Simulation summary

| Crystal | Space group | Functional | Plasma frequency [eV] | Rms Fermi velocity [×10⁵ m/s] | Resistivity times mean free path [×10⁻¹⁶ Ω m²] | Lowest plasma frequency [eV] | Highest plasma frequency [eV] | Resistivity times mean free path along best axis [×10⁻¹⁶ Ω m²] |
|---|---|---|---|---|---|---|---|---|
| ZrGa3 | I4/mmm | DFT-r2SCAN | 5.22 | 8.30 | 15.5 | 4.87 | 5.38 | 15.1 |
| HfTi2Ni2 | P4/mbm | DFT-r2SCAN | 2.57 | 1.99 | 16.8 | 2.19 | 3.21 | 11.1 |